Q: What does SevenNet-0+D3(BJ) (machine-learned potential) give for Au2BrCl (space group I41md)?
A: The conventional cell volume is 427.4 Å³ and the number of atoms in the cell is 16.

Q: What does DFT (PBE) give for Sb<sub>4</sub>Si<sub>3</sub> (space group Fd-3m, No. 227)?
A: The unit-cell volume (Z = 8) is 1502 Å³ and the volume per atom is 26.83 Å³.

Q: What does TM give for NTi<sub>4</sub> (space group Pm-3m, No. 221)?
A: The volume of the unit cell (5 atoms) is 71.93 Å³.

Task: estimate the DFT (PBE) result for AcSb (space group Fm-3m, No. 225).
Answer: unit cell volume 313.2 Å³ and number of atoms in the cell 8

Task: estimate the r2SCAN meta-GGA result for GeMn<sub>2</sub>PrSi (space group I4mm, No. 107).
Answer: unit-cell volume 186.5 Å³ and number of atoms in the cell 10

Task: estimate the r2SCAN meta-GGA result for Tc<sub>2</sub>TiW (space group Fm-3m, No. 225).
Answer: cell volume V 238.4 Å³ and number of atoms in the cell 16

Task: estimate the r2SCAN meta-GGA result for Au<sub>4</sub>Pd<sub>4</sub>PtTa (space group Cmmm, No. 65).
Answer: unit cell volume (Z = 2) 322.6 Å³

Task: estimate the r2SCAN meta-GGA result for Zr3O (space group Pnna).
Answer: volume of the conventional unit cell (16 atoms) 289.4 Å³ and volume per atom 18.09 Å³

Task: estimate the DFT-LDA result for Mo<sub>2</sub>S<sub>8</sub>TaW (space group P3m1, No. 156).
Answer: unit cell volume (12 atoms) 208.6 Å³

Q: What does DFT (PBEsol) give for MgNi<sub>2</sub>Y (space group P6<sub>3</sub>/mmc, No. 194)?
A: The unit-cell volume is 133.9 Å³ and the number of atoms in the cell is 8.

Q: What does DFT (PBE) give for Ruddlesden-Popper Ba<sub>2</sub>S<sub>4</sub>Zr?
A: The cell volume V (Z = 2) is 394.1 Å³ and the volume per atom is 28.15 Å³.

Q: What does AM05 give for Ni (space group Fm-3m)?
A: The unit cell volume (4 atoms) is 41.37 Å³.

Task: estimate the r2SCAN meta-GGA result for Ag<sub>4</sub>BiSn (space group P4/mmm, No. 123).
Answer: unit cell volume (6 atoms) 125.6 Å³

Q: What does PBE+U give for MnNaO<sub>4</sub>V (space group Pnma, No. 62)?
A: The unit cell volume (Z = 4) is 364.6 Å³.

Q: What does r2SCAN meta-GGA give for SmCuGe (space group P63/mmc)?
A: The conventional cell volume (Z = 2) is 120.1 Å³.

Q: What does r2SCAN meta-GGA give for Pt<sub>2</sub>TaZn<sub>2</sub>Zr (space group Pmmn, No. 59)?
A: The unit cell volume (12 atoms) is 200.3 Å³ and the volume per atom is 16.69 Å³.

Q: What does r2SCAN meta-GGA give for NSc<sub>3</sub>Si (space group Pm-3m, No. 221)?
A: The unit cell volume is 81.25 Å³ and the number of formula units Z is 1.

Q: What does DFT (PBEsol) give for wurtzite-derived Mg<sub>2</sub>N<sub>3</sub>P?
A: The unit-cell volume is 260.0 Å³ and the number of formula units Z is 4.

Task: estimate the DFT (PBE) result for GePb (space group I-4m2, No. 119).
Answer: unit cell volume 104.9 Å³ and number of formula units Z 2

Task: estimate the rev-vdW-DF2 result for InGa7Se5S3 (space group P3m1).
Answer: conventional cell volume 388.6 Å³ and number of formula units Z 1

Task: estimate the r2SCAN meta-GGA result for TaCo6Ge5 (space group Cmmm).
Answer: cell volume 301.5 Å³ and number of formula units Z 2

Q: What does HSEsol give for CSi<sub>11</sub> (space group P3m1, No. 156)?
A: The volume of the unit cell is 218.2 Å³ and the number of formula units Z is 1.

Task: estimate the r2SCAN meta-GGA result for lanthanum sulfate (space group R-3c, No. 167).
Answer: unit cell volume (hexagonal axes, Z = 6) 2001 Å³

Task: estimate the DFT (PBEsol) result for NiV<sub>2</sub> (space group Fm-3m, No. 225).
Answer: unit cell volume 167.5 Å³ and number of formula units Z 4

Task: estimate the MACE-MPA-0 (a learned potential that was trained on PBE), at its own relaxed structure and not DFT's result for CuAl2-type iron digermanide.
Answer: unit cell volume 175.7 Å³, number of formula units Z 4 and volume per atom 14.64 Å³

Q: What does r2SCAN+rVV10 give for B<sub>5</sub>Sc<sub>3</sub>Si (space group Amm2, No. 38)?
A: The cell volume V (18 atoms) is 197.8 Å³.

Q: What does DFT (PBEsol) give for Al<sub>5</sub>CuPt (space group Cm, No. 8)?
A: The unit cell volume (14 atoms) is 212.3 Å³ and the volume per atom is 15.16 Å³.

Q: What does MACE-MPA-0 (machine-learned potential) give for Cu<sub>5</sub>Pt (space group C2/m, No. 12)?
A: The unit cell volume is 152.7 Å³ and the number of atoms in the cell is 12.

Task: estimate the r2SCAN meta-GGA result for kappa-GeHf<sub>9</sub>Mo<sub>4</sub>.
Answer: conventional cell volume (28 atoms) 562.5 Å³ and volume per atom 20.09 Å³

Task: estimate the DFT (PBEsol) result for Co<sub>2</sub>CuNbTi (space group Cmmm, No. 65).
Answer: cell volume V 264.4 Å³, number of atoms in the cell 20 and volume per atom 13.22 Å³

Q: What does r2SCAN meta-GGA give for AgAuSn<sub>8</sub> (space group C222, No. 21)?
A: The unit cell volume (Z = 2) is 512.6 Å³ and the volume per atom is 25.63 Å³.

Task: estimate the HSE12 result for Hf<sub>2</sub>TaW<sub>6</sub> (space group C2/m, No. 12).
Answer: cell volume 306.5 Å³ and number of atoms in the cell 18